Simulation summary

When non-crystalline Al<sub>0.75</sub>Si<sub>0.1</sub>Y<sub>0.1</sub>Sc<sub>0.05</sub>O<sub>x</sub> is calculated with a learned potential, the mass density (ρ) is 3.201 g/cm^3, the number density (ρ<sub>N</sub>) is 83.338 atoms/nm³ and the average cation coordination number is 4.693.

We ran HSE06 on diffusion of interstitial palladium in diamond-cubic C (net charge 0) and found that its ΔE<sub>m</sub> for three-dimensional migration is 3.88 eV.

When GdSc2ZnN [P4/mmm] is calculated with r2SCAN, the softest optical mode frequency at q = 0 (negative if unstable) is 87.70 1/cm.

When Mn2GaB2 [Cmmm] is calculated with r2SCAN, the interband imaginary permittivity ε″ at 0.5 eV is 40, the interband imaginary permittivity ε″ at 0.75 eV is 34, the interband imaginary permittivity ε″ at 1 eV is 28, the interband imaginary permittivity ε″ at 1.25 eV is 22, the interband imaginary permittivity ε″ at 1.5 eV is 18 and the interband imaginary permittivity ε″ at 2 eV is 14.

When La2NiGe3 [Fmmm] is calculated with r2SCAN, the C<sub>abs</sub>/V of a small sphere in water (400–700 nm) is 14 μm²/μm³ and the C<sub>abs</sub>/V of a small sphere in water (700–1350 nm) is 4.7 μm²/μm³.

We ran PET-OMat-S (machine-learned potential) on Sr2TaNO3 [Immm] (+3% biaxial strain in the (001) plane) and found that its average volume per atom is 15.6 Å3/atom.

We ran r2SCAN on Ti<sub>2</sub>MnNiPd<sub>2</sub>Al<sub>2</sub> [No. 115] and found that its modulus of rigidity (G) is 78.8 GPa, its Young's modulus E is 206 GPa, its Poisson's ratio ν is 0.31, its calculated density is 7.22 g/cm^3, its bulk modulus B is 181 GPa and its universal elastic anisotropy (A<sub>U</sub>) is 0.50.

When Pd<sub>5</sub>Li [No. 65] is calculated with PET-OMat-S (machine-learned potential), the G<sub>Hill</sub> is 42.57 GPa, the E<sub>Hill</sub> is 115.5 GPa, the Hill-averaged Poisson ratio is 0.357, the longitudinal sound velocity v<sub>l</sub> (polycrystalline) is 4.352 km/s, the speed of sound (shear waves, polycrystal) is 2.055 km/s and the Debye temperature (elastic) is 280.4 K.

When ordered Ba<sub>0.5</sub>Sr<sub>0.5</sub>Si<sub>2</sub> [No. 62] is calculated with r2SCAN, the electron m* (∥ b) is 0.41 m0, the electron mass parallel to the a-axis is 0.53 m0 and the electron effective mass along the c axis is 1.0 m0.

When La<sub>8</sub>IrIn<sub>3</sub> [No. 186] is calculated with r2SCAN, the plasma frequency ω<sub>p</sub> is 0.88 eV, the rms electron group velocity at E<sub>F</sub> is 1.77 ×10⁵ m/s, the electrical resistivity times electron MFP is 125 ×10⁻¹⁶ Ω m², the smallest principal plasma frequency is 0.84 eV, the maximum plasma energy ħω_p is 0.97 eV and the best-axis ρλ is 105 ×10⁻¹⁶ Ω m².

We ran r2SCAN on SrCoRuAs2 [I-4m2] and found that its density of states at the Fermi level is 0.40 per eV per atom.

When CrNi<sub>6</sub>P [No. 123] is calculated with MVS (remark: doubtful: the cells may be in different spin or electronic states, so their differences needn't come from the stated change), the D(E) averaged from about 0.2 eV below to about 0.2 eV above E<sub>F</sub> is 0.885 states/eV per atom and the spin polarization near E<sub>F</sub> is -9.19 %.

When an antimony substitutional on germanium paired with a germanium-site vacancy (Sb<sub>Ge</sub>–V<sub>Ge</sub>) in argutite (GeO<sub>2</sub>) is calculated with r2SCAN (remark: the host may rearrange around Sb_Ge–v_Ge(+3); a lower state of Sb_Ge–v_Ge(+3) may be missing), the metastable transition level ε(+2/+3) measured from the VBM is 0.15 eV.

We ran r2SCAN+rVV10 on RuC<sub>4</sub>O<sub>4</sub>F<sub>6</sub> [No. 2] (remark: without LO-TO splitting) and found that its highest phonon wavenumber at q = 0 (without LO–TO splitting) is 1639 1/cm.

We ran r2SCAN+rVV10 on Fm-3m SrSe(100) on Pnma Sr3SiO(010) and found that its separation work is 0.69 J/m², its d<sub>min</sub> (film–substrate) is 2.37 angstrom and its interfacial dipole energy is -0.13 eV.

We ran PBEsol on ordered Cd<sub>0.4</sub>Hg<sub>0.6</sub>Te [No. 160] (biaxially strained by -3% in the (0001) plane) and found that its average volume per atom is 33.2 Å3/atom.

We ran r2SCANh on La<sub>3</sub>AlO<sub>6</sub> [No. 36] and found that its computed minimum vertical gap between the valence and conduction bands is 5.63 eV, its calculated density is 5.79 g/cm^3 and its ΔE vs. competing phases is 24 meV atom⁻¹.

We ran r2SCAN on Au<sub>6</sub>ZnSb [No. 12] and found that its resistivity–mean free path product along the worst axis is 14.8 ×10⁻¹⁶ Ω m².

We ran r2SCAN on TiV<sub>6</sub>W [No. 38] and found that its elastic tensor component C<sub>44</sub> is 53.6 GPa, its elastic tensor component C<sub>55</sub> is 48.5 GPa and its elastic tensor component C<sub>66</sub> is 67.5 GPa.

We ran r2SCAN on the (0 1 0) facet of K<sub>2</sub>S<sub>2</sub>O<sub>7</sub> [No. 15] and found that its surface energy γ is 0.22 J/m².

We ran r2SCAN on ZnCo2S4 [Fd-3m] (at 300 K) and found that its percentage ratio of third-order to harmonic forces under classical thermal sampling is 14, its 4ph percentage of the scattering rate of heat-carrying modes is 4 and its Wigner coherence term as a percentage of total κ<sub>L</sub> is 1.

When Bi4Se2S [C2/m] is calculated with LDA, the computed E<sub>gap</sub> is 0.00 eV.

When an indium-site vacancy (V<sub>In</sub>) in MgIn<sub>2</sub>SnAs<sub>4</sub> [No. 121] is calculated with HSE06 (remark: further charges may be stable), the transition level ε(0/+1) measured from the VBM is 0.92 eV and the donor ionization energy (0/+1) is 0.00 eV.

When CaUO4 [R-3m] is calculated with r2SCAN, the Fröhlich polaron constant α of conduction electrons is 3.88, the polaron binding energy for electrons is 296 meV, the hole Fröhlich parameter α<sub>h</sub> is 2.51, the hole polaron binding energy is 185 meV and the hole polaron effective mass is 3.5 m0.